{"formula": "MgScAlTe4", "sg": "I-4", "xc": "DFT-HSE06", "ΔH_f [eV per atom]": -0.90}
{"formula": "Pt₈Pd₂Zr", "sg": "C2/m, No. 12", "xc": "DFT-r2SCAN", "ΔH_f [eV per atom]": -0.43}
{"formula": "CdLiNaO₂", "sg": "C2/m, No. 12", "xc": "r2SCAN+D3(BJ)", "ΔH_f [eV per atom]": -1.54}
{"formula": "ZrSPo", "sg": "Pnma, No. 62", "xc": "HSE06+D3(BJ)", "ΔH_f [eV per atom]": -1.31}
{"formula": "Sn₂Zn₃Au₂", "sg": "P6₃/mmc, No. 194", "xc": "DFT-r2SCAN", "ΔH_f [eV per atom]": -0.09}
{"formula": "In₅SbTe₄", "sg": "I4/mmm, No. 139", "xc": "r2SCAN+rVV10", "ΔH_f [eV per atom]": -0.34}
{"formula": "SnAg₂BeS₄", "sg": "I4̄2m, No. 121", "xc": "DFT-HSE06", "ΔH_f [eV per atom]": -0.51}
{"formula": "PuCsCl₄", "sg": "P2₁/c, No. 14", "xc": "r2SCAN+rVV10", "ΔH_f [eV per atom]": -2.43}
{"formula": "Sb₂B₄O₅F₈", "sg": "P1, No. 1", "xc": "r2SCAN+rVV10", "ΔH_f [eV per atom]": -2.59}
{"formula": "CuTe₃", "sg": "Im3̄m, No. 229", "xc": "r2SCAN+rVV10", "ΔH_f [eV per atom]": 0.13}
{"formula": "HgMg₄STe₄", "sg": "R3m, No. 160", "xc": "MACE-MPA-0 (machine-learned potential)", "ΔH_f [eV per atom]": -0.81}
{"formula": "AuLa₂LiO₂Te₂", "sg": "P4̄m2, No. 115", "xc": "DFT-PBEsol", "ΔH_f [eV per atom]": -2.10}
{"formula": "AgRh₃RuP₁₂", "sg": "R3̄, No. 148", "xc": "r2SCAN+rVV10", "ΔH_f [eV per atom]": -0.55}
{"formula": "In₃CuAg₂", "sg": "P3m1, No. 156", "xc": "DFT-r2SCAN", "ΔH_f [eV per atom]": 0.11}
{"formula": "Al3Cr4TiO12", "sg": "R3", "xc": "DFT-r2SCAN", "ΔH_f [eV per atom]": -2.82}
{"formula": "Sn₆Au₂AgPd", "sg": "P2₁/c, No. 14", "xc": "DFT-r2SCAN", "ΔH_f [eV per atom]": -0.08}